When the (311) surface of Cu(CO)(PF6) in P213 is calculated with r2SCAN+U+rVV10 (remark: perhaps lowered by a distortion), the surface formation energy is 0.14 J/m^2.